Computed values

AlZr2Sc (P4/mmm, no. 123); r2SCAN (remark: metallic, and in good metals electrons carry most of the heat); κe (Wiedemann–Franz, 300 K) 13 W/mK; K/G 1.86; longitudinal wave speed cL 5.51 km/s; transverse sound velocity 3.08 km/s; Debye sound velocity vD 3.43 km/s; ΘD 370 K; minimum lattice thermal conductivity 0.85 W/mK
PtLaGe (I4_1md, no. 109); r2SCAN (remark: metallic, and in good metals electrons carry most of the heat); κe (Wiedemann–Franz, 300 K) 6.1 W/mK; K/G 3.29; longitudinal wave speed cL 3.95 km/s; transverse sound velocity 1.84 km/s; Debye sound velocity vD 2.07 km/s; ΘD 216 K; minimum lattice thermal conductivity 0.52 W/mK
Rh2TaHf3 (P4/mmm, no. 123); r2SCAN (remark: metallic, and in good metals electrons carry most of the heat); electronic thermal conductivity at 300 K from the Wiedemann–Franz law (PBEsol) 28 W/mK; K/G 3.03; longitudinal wave speed cL 4.23 km/s; transverse sound velocity 2.03 km/s; Debye sound velocity vD 2.28 km/s; ΘD 259 K; minimum lattice thermal conductivity 0.67 W/mK
ZnTi3C2 MAX phase; r2SCAN (remark: metallic, and in good metals electrons carry most of the heat); κe (Wiedemann–Franz, 300 K) 31 W/mK; K/G 1.53; longitudinal wave speed cL 7.52 km/s; transverse sound velocity 4.45 km/s; Debye sound velocity vD 4.93 km/s; ΘD 631 K; minimum lattice thermal conductivity 1.7 W/mK
InPd2 (Pnma, no. 62); r2SCAN (remark: metallic, and in good metals electrons carry most of the heat); κe (Wiedemann–Franz, 300 K) 68 W/mK; K/G 3.83; longitudinal wave speed cL 4.24 km/s; transverse sound velocity 1.87 km/s; Debye sound velocity vD 2.11 km/s; ΘD 246 K; minimum lattice thermal conductivity 0.68 W/mK
Pt3YB (P4mm, no. 99); r2SCAN (remark: metallic, and in good metals electrons carry most of the heat); κe (Wiedemann–Franz, 300 K) 78 W/mK; K/G 3.11; longitudinal wave speed cL 4.41 km/s; transverse sound velocity 2.09 km/s; Debye sound velocity vD 2.35 km/s; ΘD 279 K; minimum lattice thermal conductivity 0.76 W/mK
Al4CuRh3 (Pmmm, no. 47); r2SCAN (remark: metallic, and in good metals electrons carry most of the heat); κe (Wiedemann–Franz, 300 K) 56 W/mK; K/G 2.78; longitudinal wave speed cL 6.12 km/s; transverse sound velocity 3.02 km/s; Debye sound velocity vD 3.39 km/s; ΘD 427 K; minimum lattice thermal conductivity 1.2 W/mK
IrRuSrSi2 (I-4m2, no. 119); r2SCAN (remark: metallic, and in good metals electrons carry most of the heat); κe (Wiedemann–Franz, 300 K) 34 W/mK; K/G 1.25; longitudinal wave speed cL 5.04 km/s; transverse sound velocity 3.14 km/s; Debye sound velocity vD 3.46 km/s; ΘD 393 K; minimum lattice thermal conductivity 0.91 W/mK
Ru2HoSiC (Cmcm, no. 63); r2SCAN (remark: metallic, and in good metals electrons carry most of the heat); electronic thermal conductivity at 300 K from the Wiedemann–Franz law (PBEsol) 20 W/mK; K/G 2.39; longitudinal wave speed cL 5.83 km/s; transverse sound velocity 3.02 km/s; Debye sound velocity vD 3.38 km/s; ΘD 410 K; minimum lattice thermal conductivity 1.1 W/mK
NiCo4 (I4/m, no. 87); r2SCAN (remark: metallic, and in good metals electrons carry most of the heat); electronic thermal conductivity at 300 K from the Wiedemann–Franz law (PBEsol) 330 W/mK; K/G 2.52; longitudinal wave speed cL 5.99 km/s; transverse sound velocity 3.05 km/s; Debye sound velocity vD 3.42 km/s; ΘD 462 K; minimum lattice thermal conductivity 1.4 W/mK
Ta3W2Mo (P4/mmm); r2SCAN (remark: metallic, and in good metals electrons carry most of the heat); κe (Wiedemann–Franz, 300 K) 100 W/mK; K/G 3.39; longitudinal wave speed cL 4.59 km/s; transverse sound velocity 2.11 km/s; Debye sound velocity vD 2.38 km/s; ΘD 277 K; minimum lattice thermal conductivity 0.75 W/mK
Al4PtSi (R-3m, no. 166); r2SCAN (remark: metallic, and in good metals electrons carry most of the heat); κe (Wiedemann–Franz, 300 K) 49 W/mK; K/G 2.56; longitudinal wave speed cL 5.58 km/s; transverse sound velocity 2.83 km/s; Debye sound velocity vD 3.17 km/s; ΘD 363 K; minimum lattice thermal conductivity 0.93 W/mK
V2YGe2 (I4/mmm, no. 139); r2SCAN (remark: metallic, and in good metals electrons carry most of the heat); κe (Wiedemann–Franz, 300 K) 28 W/mK; K/G 1.78; longitudinal wave speed cL 5.33 km/s; transverse sound velocity 3.02 km/s; Debye sound velocity vD 3.36 km/s; ΘD 385 K; minimum lattice thermal conductivity 0.94 W/mK
B2 nickel monoaluminide; r2SCAN (remark: metallic, and in good metals electrons carry most of the heat); κe (Wiedemann–Franz, 300 K) 130 W/mK; K/G 2.11; longitudinal wave speed cL 6.92 km/s; transverse sound velocity 3.73 km/s; Debye sound velocity vD 4.16 km/s; ΘD 546 K; minimum lattice thermal conductivity 1.5 W/mK
Co4Pd3 (I4/mmm); r2SCAN (remark: metallic, and in good metals electrons carry most of the heat); electronic thermal conductivity at 300 K from the Wiedemann–Franz law (PBEsol) 200 W/mK; K/G 2.33; longitudinal wave speed cL 5.41 km/s; transverse sound velocity 2.83 km/s; Debye sound velocity vD 3.16 km/s; ΘD 404 K; minimum lattice thermal conductivity 1.1 W/mK
W6NbTa (P4/mmm, no. 123); r2SCAN (remark: metallic, and in good metals electrons carry most of the heat); κe (Wiedemann–Franz, 300 K) 140 W/mK; K/G 2.26; longitudinal wave speed cL 5.10 km/s; transverse sound velocity 2.69 km/s; Debye sound velocity vD 3.01 km/s; ΘD 353 K; minimum lattice thermal conductivity 0.91 W/mK
ZrHfGe2As2 (P4mm, no. 99); r2SCAN (remark: metallic, and in good metals electrons carry most of the heat); κe (Wiedemann–Franz, 300 K) 35 W/mK; K/G 1.71; longitudinal wave speed cL 5.05 km/s; transverse sound velocity 2.90 km/s; Debye sound velocity vD 3.22 km/s; ΘD 361 K; minimum lattice thermal conductivity 0.86 W/mK
δ-Al3Ni2 (P-3m1, no. 164), 300 K; r2SCAN (remark: metallic, and in good metals electrons carry most of the heat; the lattice part leaves out scattering by electrons, so may be too high); κe (Wiedemann–Franz, 300 K) 150 W/mK; κL 14 W/mK; κ_lat without phonon-isotope scattering 14 W/mK; lattice contribution to the thermal conductivity with 100 nm grains 8.4 W/mK; lattice thermal diffusivity (D_lat) 5.1 mm²/s; volumetric heat capacity at constant volume 2.68 MJ/(m³ K); mode-heat-capacity-weighted average anharmonic linewidth as a percentage of frequency 0.95
Zr5C3As2 (R-3m); r2SCAN (remark: metallic, and in good metals electrons carry most of the heat); κe (Wiedemann–Franz, 300 K) 21 W/mK; K/G 1.56; longitudinal wave speed cL 7.03 km/s; transverse sound velocity 4.14 km/s; Debye sound velocity vD 4.58 km/s; ΘD 544 K; minimum lattice thermal conductivity 1.4 W/mK
GaSc4S2 (Cmcm, no. 63); r2SCAN (remark: metallic, and in good metals electrons carry most of the heat); κe (Wiedemann–Franz, 300 K) 8.1 W/mK; K/G 1.84; longitudinal wave speed cL 6.41 km/s; transverse sound velocity 3.60 km/s; Debye sound velocity vD 4.01 km/s; ΘD 443 K; minimum lattice thermal conductivity 1.0 W/mK
DyMg3 (Fm-3m); r2SCAN (remark: metallic, and in good metals electrons carry most of the heat); κe (Wiedemann–Franz, 300 K) 54 W/mK; K/G 1.45; longitudinal wave speed cL 4.53 km/s; transverse sound velocity 2.71 km/s; Debye sound velocity vD 3.00 km/s; ΘD 309 K; minimum lattice thermal conductivity 0.66 W/mK
V3Mo2 (R-3m); r2SCAN (remark: metallic, and in good metals electrons carry most of the heat); κe (Wiedemann–Franz, 300 K) 53 W/mK; K/G 3.19; longitudinal wave speed cL 6.27 km/s; transverse sound velocity 2.95 km/s; Debye sound velocity vD 3.31 km/s; ΘD 408 K; minimum lattice thermal conductivity 1.2 W/mK
Ru3W (I4/mmm, no. 139); r2SCAN (remark: metallic, and in good metals electrons carry most of the heat); κe (Wiedemann–Franz, 300 K) 51 W/mK; K/G 1.82; longitudinal wave speed cL 6.33 km/s; transverse sound velocity 3.56 km/s; Debye sound velocity vD 3.96 km/s; ΘD 488 K; minimum lattice thermal conductivity 1.3 W/mK
Al2Ni3Ta (P4/mmm, no. 123); r2SCAN (remark: metallic, and in good metals electrons carry most of the heat); κe (Wiedemann–Franz, 300 K) 55 W/mK; K/G 2.65; longitudinal wave speed cL 5.66 km/s; transverse sound velocity 2.83 km/s; Debye sound velocity vD 3.18 km/s; ΘD 408 K; minimum lattice thermal conductivity 1.2 W/mK
Ag3Pt (Pm-3m, no. 221); r2SCAN (remark: metallic, and in good metals electrons carry most of the heat); κe (Wiedemann–Franz, 300 K) 280 W/mK; K/G 3.81; longitudinal wave speed cL 3.78 km/s; transverse sound velocity 1.66 km/s; Debye sound velocity vD 1.88 km/s; ΘD 219 K; minimum lattice thermal conductivity 0.61 W/mK
GaTi3B4 (Pmmm, no. 47); r2SCAN (remark: metallic, and in good metals electrons carry most of the heat); κe (Wiedemann–Franz, 300 K) 28 W/mK; K/G 1.16; longitudinal wave speed cL 9.19 km/s; transverse sound velocity 5.82 km/s; Debye sound velocity vD 6.40 km/s; ΘD 880 K; minimum lattice thermal conductivity 2.5 W/mK
L10 NiFe, 300 K; r2SCAN (remark: metallic, and in good metals electrons carry most of the heat; the lattice part leaves out scattering by electrons, so may be too high); electronic thermal conductivity at 300 K from the Wiedemann–Franz law (PBEsol) 270 W/mK; lattice thermal conductivity along the a axis 42 W/mK; LTC along the b-axis 42 W/mK; κ_lat (c axis) 33 W/mK
Zn3PtY3Si2 (P-62m, no. 189); r2SCAN (remark: metallic, and in good metals electrons carry most of the heat); κe (Wiedemann–Franz, 300 K) 11 W/mK; K/G 1.86; longitudinal wave speed cL 4.86 km/s; transverse sound velocity 2.72 km/s; Debye sound velocity vD 3.02 km/s; ΘD 336 K; minimum lattice thermal conductivity 0.80 W/mK
AlHfIr2 (I4/mmm, no. 139); r2SCAN (remark: metallic, and in good metals electrons carry most of the heat); κe (Wiedemann–Franz, 300 K) 63 W/mK; K/G 2.05; longitudinal wave speed cL 4.98 km/s; transverse sound velocity 2.71 km/s; Debye sound velocity vD 3.02 km/s; ΘD 360 K; minimum lattice thermal conductivity 0.93 W/mK
LaAg2Ga2 (I4/mmm); r2SCAN (remark: metallic, and in good metals electrons carry most of the heat); κe (Wiedemann–Franz, 300 K) 39 W/mK; K/G 2.46; longitudinal wave speed cL 4.05 km/s; transverse sound velocity 2.08 km/s; Debye sound velocity vD 2.33 km/s; ΘD 251 K; minimum lattice thermal conductivity 0.60 W/mK
CuPdZrMg (F-43m, no. 216); r2SCAN (remark: metallic, and in good metals electrons carry most of the heat); κe (Wiedemann–Franz, 300 K) 22 W/mK; K/G 3.11; longitudinal wave speed cL 4.93 km/s; transverse sound velocity 2.34 km/s; Debye sound velocity vD 2.63 km/s; ΘD 306 K; minimum lattice thermal conductivity 0.82 W/mK
LuIr2 (Fd-3m); r2SCAN (remark: metallic, and in good metals electrons carry most of the heat); κe (Wiedemann–Franz, 300 K) 9.7 W/mK; K/G 2.23; longitudinal wave speed cL 4.50 km/s; transverse sound velocity 2.38 km/s; Debye sound velocity vD 2.66 km/s; ΘD 306 K; minimum lattice thermal conductivity 0.77 W/mK